SSn5Te4 (space group I4/mmm, No. 139); vdW-DF-C09; cell volume: 609.6 Å³; number of atoms in the cell: 20
In2MgSSeTe2 (space group P1, No. 1); PET-OMat-S (machine-learned potential); unit cell volume: 227.2 Å³; number of atoms in the cell: 7; volume per atom: 32.46 Å³
alpha-GeTe (space group R3m); DFT (PBEsol); conventional cell volume (hexagonal axes, 6 atoms): 156.8 Å³
FeRh6Pd (space group Pmm2); DFT (PBEsol) (remark: not the ground state); conventional cell volume (8 atoms): 107.9 Å³
Mg2SeTe3Zn2 (space group Fmm2, No. 42); DFT (PBEsol); unit cell volume: 924.7 Å³; number of formula units Z: 4
Mg4La2NiAu (space group Amm2); DFT (r2SCAN); cell volume V: 377.9 Å³; number of formula units Z: 2
O7Ti2Zn3 (space group Cmc21, No. 36); DFT (r2SCAN); unit cell volume (Z = 4): 489.1 Å³
CuV (space group Pm-3m, No. 221); MS1; volume of the conventional unit cell (2 atoms): 25.16 Å³; volume per atom: 12.58 Å³
CoGa2Mn (space group I4/mmm, No. 139); DFT (r2SCAN); unit cell volume: 104.6 Å³; number of formula units Z: 2; volume per atom: 13.08 Å³
Ni6Pr3Si2 (space group Im-3m, No. 229); DFT (r2SCAN); unit-cell volume: 714.6 Å³; number of formula units Z: 4
SeTi3 (space group I-4, No. 82); DFT (r2SCAN); conventional cell volume: 519.5 Å³; number of formula units Z: 8
Heusler GeMnRh2; DFT (PBE); volume of the unit cell (16 atoms): 224.4 Å³
AtCaF (space group P4/nmm, No. 129); rev-vdW-DF2; cell volume (6 atoms): 157.0 Å³; volume per atom: 26.17 Å³
As2In4PSb (space group I-4, No. 82); PET-MAD-S 1.6 (machine-learned potential); unit cell volume: 467.2 Å³; number of atoms in the cell: 16
anatase O2Ti (space group I41/amd, No. 141); DFT (PBE); conventional cell volume (12 atoms): 140.4 Å³; volume per atom: 11.70 Å³
CoNiCu3 (space group Cm); N12; unit-cell volume: 110.5 Å³; number of atoms in the cell: 10
Bi2BrClO4Sr2 (space group Pm, No. 6); DFT (r2SCAN); volume of the unit cell: 226.7 Å³; number of formula units Z: 1
MoS8W3 (space group Imm2, No. 44); DFT-LDA; unit-cell volume (24 atoms): 405.0 Å³
CGeSi2 (space group P-4m2, No. 115); DFT (PBE); unit cell volume (Z = 1): 61.17 Å³
Ac2MgO4 (space group I4/mmm, No. 139); DFT (PBEsol); conventional cell volume: 201.4 Å³; number of atoms in the cell: 14
CuS (space group P63mc); DFT (PBEsol); conventional cell volume (4 atoms): 67.09 Å³
Ti3Pd2InO (space group Fd-3m); DFT (PBEsol); conventional cell volume: 1620 Å³; number of formula units Z: 16
Pu4SSe3 (space group Pm-3m, No. 221); MACE-MPA-0 (machine-learned potential); unit-cell volume (8 atoms): 196.2 Å³
SnZr3 (space group Pm-3m, No. 221); rMS-RPBEl; volume of the conventional unit cell: 88.93 Å³; number of formula units Z: 1; volume per atom: 22.23 Å³
Ag2ZnGeS4 (space group Pc); PET-OMAD-S+D3(BJ) (machine-learned potential); cell volume V (16 atoms): 323.5 Å³
NbO5P (space group P4/nmm, No. 129); LAK; cell volume: 171.7 Å³; number of atoms in the cell: 14; volume per atom: 12.27 Å³
BaCFe3Ni (space group P6/mmm, No. 191); DFT (PBE); cell volume (12 atoms): 167.2 Å³; volume per atom: 13.93 Å³
AgGaP2SSe5 (space group P1, No. 1); rVV10; conventional cell volume (10 atoms): 241.3 Å³
RbKMgSnTe4 (space group P4222); MACE-MPA-0 (machine-learned potential); volume of the conventional unit cell (Z = 2): 577.0 Å³
GaPtRh2 (space group Cmmm, No. 65); hybrid DFT (HSE06); unit cell volume: 112.0 Å³; number of atoms in the cell: 8
Sc2InAlN4 (space group Cmmm); MACE-MPA-0 (machine-learned potential); unit cell volume: 178.7 Å³; number of formula units Z: 2; volume per atom: 11.17 Å³
hexagonal GeSb4Te7 (space group P-3m1); DFT-LDA; conventional cell volume: 358.7 Å³; number of formula units Z: 1